First-principles data

1. Ag3 Au2 In5 Se10 in C2: r²SCAN+rVV10 unit-cell volume (Z = 2) 1082 Å³
2. BaPbTi2O6 in Amm2: PET-OMat-S+D3(BJ) (machine-learned potential) unit cell volume 260.1 Å³, number of atoms in the cell 20
3. Ba2 O6 Sn1 Ti1 in P4/mmm: DFT (PBEsol) cell volume V 134.0 Å³, number of atoms in the cell 10
4. ordered CuS0.5Te0.5 in P4mm: DFT (LDA) unit cell volume 71.55 Å³, number of atoms in the cell 4
5. Al1 As2 B1 in P-4m2: DFT (PBE) unit-cell volume (4 atoms) 74.20 Å³
6. Au1 Ca6 Pt5 in Immm: DFT (PBEsol) unit-cell volume 494.8 Å³, number of atoms in the cell 24
7. SrZn2Sn2 in P21/m: DFT (r2SCAN) unit cell volume (10 atoms) 243.0 Å³
8. ullmannite-type IrSbSe in P213: LAK cell volume V (Z = 4) 252.4 Å³, volume per atom 21.03 Å³
9. Ge7 Pb1 in P3m1: DFT (PBEsol) cell volume V (Z = 1) 199.0 Å³
10. ZrTe3Se in Ama2: optB88-vdW cell volume V 617.7 Å³, number of atoms in the cell 20
11. Co1 F3 O2 Sn2 in P2_1/c: r²SCAN+U+rVV10 unit cell volume 906.9 Å³, number of formula units Z 8
12. ordered In1.5Ga0.5O3 in R3: SevenNet-l3i5 (machine-learned potential) cell volume V (hexagonal axes, 30 atoms) 372.0 Å³
13. potassium metatitanate in Cmcm: DFT (r2SCAN) unit-cell volume 379.9 Å³, number of atoms in the cell 24
14. N2 Sc1 Y1 in C2/m: DFT (PBE) unit cell volume (Z = 6) 315.5 Å³
15. TiSiO4 in Pmmm: PET-OMat-S (machine-learned potential) volume of the conventional unit cell 113.3 Å³, number of formula units Z 2
16. Br8 Sc1 Sr2 Tl1 in P2/m: r²SCAN+rVV10 conventional cell volume 421.7 Å³, number of formula units Z 1